Task: estimate the DFT-r2SCAN result for Ca on Ga's site next to interstitial Li in β-Ga2O3 (C2/m).
Answer: transition level above valence band (+1/0) -0.07 eV

Task: estimate the DFT-HSE06 result for GaP(110) (F-43m)/GaAs(110) (F-43m).
Answer: valence offset (film less substrate) -0.60 eV

Q: What does r2SCAN with spin–orbit coupling give for electrons in ZrP2 (Pnma) (remark: The undoped crystal's own electrons and holes change the coefficient by 10 μV/K or more up to 10²¹ per cm³ at 300 K, up to 10²¹ at 600 K and up to 10²¹ at 900 K, and the second set's often at heavier doping and lower temperature too. Those values hang on the overlap, and on giving electrons and holes the same relaxation time. r2SCAN can close a real gap. HSE06 gives these bands no gap)?
A: The Seebeck coefficient at 600 K (doping 1e+20 per cm³) is -9 μV/K and the Seebeck coefficient at 600 K (doping 1e+21 per cm³) is -18 μV/K.

Task: estimate the DFT-r2SCAN result for Na5ErMo4O16 (I41/a) (at 300 K).
Answer: lattice thermal conductivity 1.5 W/(m K), isotopically pure lattice thermal conductivity 1.5 W/(m K), lattice thermal conductivity in 100 nm grains 1.2 W/(m K), lattice thermal diffusivity 0.65 mm²/s, isochoric heat capacity 2.28 MJ/(m³ K) and heat capacity weighted anharmonic linewidth percent of frequency 3.8